{"formula": "corundum-structured Al₂O₃(0001)/Tl(0001) interface", "xc": "r2SCAN+rVV10 with HSE06 band edges", "electron barrier [eV]": 4.89}
{"formula": "tetragonal FeCo₃", "sg": "I4/mmm", "xc": "r2SCAN", "mean Bader charge (Fe) [e]": 0.28, "mean Bader charge (Co) [e]": -0.09}
{"formula": "triclinic GaPSeS₃", "sg": "P1", "case": "at 300 K", "xc": "r2SCAN", "frequency below which heat is carried (50%) [cm-1]": 44, "frequency below which heat is carried (90%) [cm-1]": 89}
{"formula": "cubic Mg₄B₆O₁₂S", "sg": "I-43m", "case": "hole-type charge carriers", "xc": "r2SCAN+SOC", "highest power factor over relaxation time (300 K) [×10¹⁰ W/(m K² s)]": 15, "highest power factor over relaxation time (600 K) [×10¹⁰ W/(m K² s)]": 20, "highest power factor over relaxation time (900 K) [×10¹⁰ W/(m K² s)]": 19}
{"formula": "orthorhombic Ca₂Co₂RhIr₂B₄", "sg": "Fmmm", "xc": "r2SCAN", "mean Bader basin volume (Ca) [Å³]": 12.7, "mean Bader basin volume (Co) [Å³]": 12.7, "mean Bader basin volume (Rh) [Å³]": 19.9, "mean Bader basin volume (Ir) [Å³]": 19.3, "mean Bader basin volume (B) [Å³]": 8.6}
{"formula": "tetragonal Sr₂AlNbO₆", "sg": "I4/m", "xc": "BEEF-vdW", "remark": "doubtful", "formation energy [eV/atom]": -3.09}
{"formula": "La2Rh3CuSn4", "sg": "P-4m2", "xc": "r2SCAN", "absorption of a small sphere in water (400 to 700 nm) [μm²/μm³]": 24, "absorption of a small sphere in water (700 to 1350 nm) [μm²/μm³]": 7.5}
{"formula": "Pna21 ZnCl2(010) on I-42d CuGaS2(110)", "xc": "r2SCAN+rVV10 with HSE06 band edges", "valence offset (film less substrate) [eV]": -2.67, "conduction offset (film less substrate) [eV]": 0.712}
{"formula": "tetragonal LaEuCuO₄", "sg": "I4mm", "xc": "r2SCAN+U", "calculated least direct gap [eV]": 0.76}
{"formula": "monoclinic MoVPt₂S₈", "sg": "P2", "case": "on the lattice of MoVPt2Se8", "xc": "HSE06", "remark": "doubtful", "net magnetic moment [μB/atom]": 0.08}
{"formula": "non-crystalline B₂₂Fe₇₁Zr₇", "xc": "r2SCAN", "remark": "a learned potential made the glass", "density [g/cm³]": 7.249, "mean coordination": 12.0, "mean bond length [Å]": 2.510, "formation energy [eV/atom]": -0.0252}
{"formula": "rhombohedral CuCo₃Pd₂Se₈", "sg": "R3m", "xc": "r2SCAN", "interband ε2 (0.5 eV)": 25, "interband ε2 (0.75 eV)": 29, "interband ε2 (1 eV)": 18, "interband ε2 (1.25 eV)": 21, "interband ε2 (1.5 eV)": 21, "interband ε2 (2 eV)": 18}
{"formula": "monoclinic Ga₂AlAsSe₃", "sg": "Cm", "xc": "HSE06", "calculated least direct gap [eV]": 1.48, "calculated band gap with spin-orbit coupling [eV]": 1.38}
{"formula": "LaTeS", "sg": "P4/nmm", "xc": "r2SCAN+rVV10", "shear modulus [GPa]": 32.8, "Young's modulus [GPa]": 84.8, "Poisson ratio": 0.29, "density [g/cm³]": 6.12, "hydrostatic bulk modulus [GPa]": 68.1, "universal anisotropy index": 0.30}
{"formula": "monoclinic LuMoO₄", "sg": "C2/c", "xc": "r2SCAN+U", "elastic constant (C11) [GPa]": 296, "elastic constant (C12) [GPa]": 96.7, "elastic constant (C13) [GPa]": 150, "elastic constant (C22) [GPa]": 257, "elastic constant (C23) [GPa]": 117, "elastic constant (C33) [GPa]": 320}
{"formula": "hexagonal Y₂InC", "sg": "P6₃/mmc", "xc": "r2SCAN", "electrons per atom (filled shells, Y 4d)": 1.8, "electrons per atom (filled shells, In 5s)": 1.3, "band centre from the Fermi level (filled shells, In 5s) [eV]": -4.73, "electrons per atom (filled shells, In 5p)": 2.2, "band centre from the Fermi level (filled shells, In 5p) [eV]": -1.32, "electrons per atom (filled shells, C 2p)": 3.4}
{"formula": "NbSi", "sg": "P213", "xc": "r2SCAN", "field gradient Vzz (Nb) [×10²¹ V/m²]": 0.82, "field gradient's asymmetry (Nb)": 0.00, "quadrupole coupling size (Nb) [MHz]": 6.31, "highest NQR line (Nb) [MHz]": 1.05, "field gradient Vzz (Si) [×10²¹ V/m²]": -3.19, "field gradient's asymmetry (Si)": 0.00}
{"formula": "tetragonal LaPdSiN", "sg": "P4/nmm", "xc": "r2SCAN", "plasma frequency [eV]": 3.92, "rms Fermi velocity [×10⁵ m/s]": 4.81, "resistivity times mean free path [×10⁻¹⁶ Ω m²]": 16.6, "lowest plasma frequency [eV]": 3.52, "highest plasma frequency [eV]": 4.11, "resistivity times mean free path along best axis [×10⁻¹⁶ Ω m²]": 14.9}
{"formula": "GdVO4", "sg": "I41/amd", "xc": "r2SCAN+U", "magnetisation [T]": 0.00, "lead of parallel spins over the best other order [meV per magnetic atom]": -1}
{"formula": "monoclinic IrAgCu₃", "sg": "Cm", "xc": "HSE06", "volume [Å³/atom]": 13.6}
{"formula": "cubic TiAgZn₂", "sg": "Fm-3m", "case": "on the lattice of ZrAgZn2", "xc": "PBEsol+DMFT", "largest lasting moment of a d shell in the paramagnet [μB]": 0.564, "largest instantaneous moment of a d shell [μB]": 1.908, "mass enhancement of the quasiparticles": 1.435}
{"formula": "tetragonal BaSrGa₂Al₂", "sg": "P4mm", "xc": "r2SCAN", "nearest neighbours (Ga–Al) [Å]": 2.71, "nearest neighbours (Sr–Ga) [Å]": 3.27, "nearest neighbours (Ba–Ga) [Å]": 3.33}
{"formula": "cubic Mg₂SnSe₄", "sg": "Fd-3m", "case": "-0.8% biaxial strain in the (001) plane", "xc": "PET-OMAD-S+D3(BJ) (machine-learned potential)", "energy relative to the unstrained cell [meV/atom]": 0.749, "mean in-plane stress, positive in tension [GPa]": -0.633}
{"formula": "monoclinic SnPbCd₂SeTe₃", "sg": "Pm", "xc": "r2SCAN+rVV10", "volume [Å³/atom]": 33.6}
{"formula": "orthorhombic BaSrAuIn", "sg": "Amm2", "xc": "r2SCAN", "width of hyperbolic range [eV]": 0.00, "mean interband ε2 from 800 to 2500 nm": 26}
{"formula": "triclinic ZnCo₂SbO₆", "sg": "P1", "case": "at 600 K", "xc": "r2SCAN+U", "lattice thermal conductivity (a) [W/(m K)]": 3.2, "lattice thermal conductivity (b) [W/(m K)]": 3.3, "lattice thermal conductivity (c) [W/(m K)]": 2.9}
{"formula": "SrMnRuAs2", "sg": "F222", "xc": "PBEsol", "remark": "not the ground state", "bulk modulus [GPa]": 83}
{"formula": "Cr3Ga", "sg": "Pm-3n", "xc": "r2SCAN", "remark": "metallic, and in good metals electrons carry most of the heat", "bulk over shear modulus": 1.31, "longitudinal sound speed [km/s]": 5.34, "transverse sound speed [km/s]": 3.29, "mean sound speed [km/s]": 3.63, "Debye temperature [K]": 445, "minimum lattice thermal conductivity [W/(m K)]": 1.1}
{"formula": "rhombohedral CuRh₃O₆", "sg": "R3", "xc": "r2SCAN", "volume [Å³/atom]": 10.3}
{"formula": "rhombohedral CsPt₂Se₃", "sg": "R-3m", "case": "hole-type charge carriers", "xc": "r2SCAN+SOC", "remark": "The undoped crystal's own electrons and holes change the coefficient by 10 μV/K or more up to 10¹⁹ per cm³ at 900 K, and the second set's often at heavier doping and lower temperature too. Those values, of which some even have their sign reversed, hang on the gap, and on giving electrons and holes the same relaxation time. r2SCAN usually makes a gap too narrow. HSE06 gives these bands a gap of 1.59 eV", "highest power factor over relaxation time (300 K) [×10¹⁰ W/(m K² s)]": 11, "highest power factor over relaxation time (600 K) [×10¹⁰ W/(m K² s)]": 20, "highest power factor over relaxation time (900 K) [×10¹⁰ W/(m K² s)]": 25}
{"formula": "Sc₂Te₃(001) (Fddd) on top of AlGaAs₂(100) (P-4m2) [zincblende (110)]", "xc": "r2SCAN+rVV10", "work of separation [J/m²]": 1.14, "shortest distance across [Å]": 2.65, "interface dipole [eV]": -0.25}
{"formula": "cubic Ba₃ZnO₄", "sg": "I-43d", "xc": "r2SCAN", "formation energy [eV/atom]": -2.41}